SiGe(001) contacted by V₂B₃ | r2SCAN with HSE06 band edges (remark: this method failed its lab check) | electron barrier 0.60 eV | hole barrier 0.43 eV
SiGe(001) contacted by TaAl₃ | r2SCAN with HSE06 band edges (remark: this method failed its lab check) | electron barrier 0.47 eV | hole barrier 0.56 eV
Ir(001) deposited on Ti-terminated PbTiO₃(100) | r2SCAN+rVV10 with HSE06 band edges | electron barrier 0.997 eV
ZrTe(101̄0) [P6̄m2] contact on ScF₃(110) [Pm3̄m] | r2SCAN+rVV10 with HSE06 band edges (remark: this method failed a lab check: a barrier's change between two metals on one substrate) | electron barrier 1.31 eV | hole barrier 7.48 eV
Ba₂Nb₅O₉(001) [P4/mmm] contact on Sr₂Ge(001) [Pnma] | r2SCAN+rVV10 with HSE06 band edges (remark: this method failed a lab check: a barrier's change between two metals on one substrate) | electron barrier 0.57 eV | hole barrier 0.22 eV
ZrRh₃(100) [Pm3̄m] contact on Bi₂MoO₆(110) [Pca2₁] | r2SCAN+rVV10 with HSE06 band edges (remark: this method failed a lab check: a barrier's change between two metals on one substrate) | electron barrier 0.300 eV | hole barrier 2.75 eV
Co₂Si(001) [Pnma] contact on WSe₂(0001) [P6₃/mmc] | r2SCAN+rVV10 with HSE06 band edges (remark: this method failed a lab check: a barrier's change between two metals on one substrate) | electron barrier 0.75 eV | hole barrier 0.66 eV
ML MoSSe (S side down) in contact with Pt(111) | r2SCAN+rVV10 with HSE06 band edges (remark: this method failed a lab check: a barrier's change between two contacts, against spectra) | electron barrier 0.726 eV | hole barrier 1.222 eV